Calculated properties

C6H4Cl2MnN2 (P21/c) by r²SCAN+rVV10 -> lattice vibrational entropy at 50 K 34 J/(mol K), lattice vibrational entropy at 100 K 90 J/(mol K), lattice vibrational entropy at 200 K 177 J/(mol K), lattice vibrational entropy at 298 K 244 J/(mol K), lattice vibrational entropy at 600 K 402 J/(mol K), lattice vibrational entropy at 1000 K 549 J/(mol K)
La2PtNiZn4 (Amm2), on the lattice of La2PtAuZn4 by PBEsol+DMFT -> linear specific heat coefficient γ 11.744 mJ/(mol K²)
chalcopyrite LiInTe2 by a learned potential, harmonic, on a structure that the potential relaxed and DFT didn't -> upper-to-lower edge frequency ratio of the lowest phonon band gap (machine-learning potential, 1 if no gap) 1.23, vibrational zero-point energy calculated with a machine learning force field 29.5 meV per atom, harmonic lattice entropy at 298 K from ML force field phonons 159.2 J/(mol K)
GaTi3N2 (P6_3/mmc) by a learned potential, quasi-harmonic to first order, at constant pressure, without any electrons' part, on a structure that the potential relaxed and DFT didn't -> constant-pressure heat capacity at 300 K from a machine-learning potential 118.2 J/(mol K)
Ca3GaAs3 (Pnma) by r2SCAN -> isochoric molar heat capacity at 50 K 51.8 J/(mol K), isochoric molar heat capacity at 100 K 116.2 J/(mol K), isochoric molar heat capacity at 200 K 156.1 J/(mol K), isochoric molar heat capacity at 298 K 165.9 J/(mol K), isochoric molar heat capacity at 600 K 172.2 J/(mol K), isochoric molar heat capacity at 1000 K 173.6 J/(mol K)
CsCl-type RhIn (Pm-3m), +1.5% uniaxial strain along [111] by PBEsol+DMFT -> linear specific heat coefficient γ 4.530 mJ/(mol K²)
Pd4SnSb3 (Imm2) by r2SCAN -> energy above the ground-state hull 0.0 meV per atom, cohesive energy E_c 3.87 eV/atom, total DOS at the Fermi energy 0.36 per eV per atom, Sommerfeld constant without mass enhancement 6.88 mJ/(mol K²), density ρ 9.24 g cm⁻³, ΔH_f (incl. SOC) -0.446 eV/atom
Fe2AlSi (P4/mmm), -3.6% biaxial strain in the (100) plane by PBEsol+DMFT -> linear specific heat coefficient γ 9.156 mJ/(mol K²)